Calculated properties

Crystal & Space group & System & Theory & Remark & γ$_{surf}$ [J m⁻²] & lab value \\
\hline
KSrBi$_2$(201) surface & C2/m & - & r²SCAN & - & 0.23 & - \\
NbMo$_2$(110) surface & I4/mmm & 9.0 Å film & PBEsol & - & 2.94 & - \\
α-nickel(II) sulfide(10$\bar{1}$0) surface & - & 8.8 Å film & PBEsol & - & 0.64 & - \\
titanium dioxide(001) surface & Pnma & 13.6 Å film & MACE-MPA-0 (machine-learned potential) & doubtful & 0.84 & TiO2 (rutile, P42/mnm): mean surface energy = 2.2 J/m² (anhydrous surface) \\
Ta$_2$NbRe$_2$(107) surface & I4/mmm & - & r²SCAN & - & 3.28 & - \\
BaSn$_7$S$_8$(01$\bar{1}$5) surface & R3 & - & r²SCAN+rVV10 & perhaps lowered by a distortion & 0.45 & - \\
ordered ZnSe$_{0.2}$S$_{0.8}$(001) surface & I$\bar{4}$m2 & - & r²SCAN & - & 0.71 & - \\
HgIn4P4S & R3m & (11-23) surface & r²SCAN+rVV10 & - & 0.83 & - \\
Cu2HgSnTe4 & I-4 & (102) surface & r²SCAN+rVV10 & - & 0.46 & - \\
ordered In$_{0.8}$Ga$_{0.2}$As(100) surface & I$\bar{4}$m2 & 4.2 Å film & MACE-MPA-0 (machine-learned potential) & - & 0.41 & - \\
hexagonal YGaO$_3$(11$\bar{2}$0) surface & P6$_3$cm & - & r²SCAN+rVV10 & - & 1.08 & - \\
Lu2Ir3B6 & Cmmm & (131) surface & r²SCAN & - & 2.26 & - \\
Al$_4$Si(101) surface & I4/m & 13.5 Å film & TM & doubtful: it includes the strain energy of another functional's geometry & 1.33 & - \\
Co$_3$RhIn$_4$(110) surface & Im$\bar{3}$m & - & r²SCAN & - & 1.14 & - \\
BaGe$_3$SiO$_9$(11$\bar{2}$2) surface & P$\bar{6}$c2 & - & r²SCAN & - & 0.93 & - \\
Ti$_6$CoCu(100) surface & I4/mmm & 10.5 Å film & PET-OMat-S (machine-learned potential) & - & 1.59 & - \\
T′-phase lanthanum cuprate(105) surface & - & - & r²SCAN & may be polar & 0.97 & - \\
delta3-molybdenum mononitride(10$\bar{1}$0) surface & - & - & PBEsol & - & 2.31 & - \\
Cu2BeSnSe4 & I-4 & (211) surface & r²SCAN & may be polar & 0.50 & - \\
Mn$_2$FeGe(100) surface & F$\bar{4}$3m & - & r²SCAN & - & 1.61 & - \\
Tl$_2$CuVSe$_4$(110) surface & C2 & - & r²SCAN+rVV10 & - & 0.26 & - \\
Bi$_6$Sc$_5$IrTe$_6$O$_{36}$(01$\bar{1}$2) surface & P321 & - & r²SCAN & - & 0.91 & - \\
Ba5Ti2N6 & P-1 & (001) surface, ending in Ba over Ba and BaN & r²SCAN & The ionisation energy lies outside the usual range, so it may be wrong & 0.49 & - \\
PtOF$_2$(010) surface & Pca2$_1$ & F termination above F and Pt & r²SCAN+rVV10 & - & 0.17 & - \\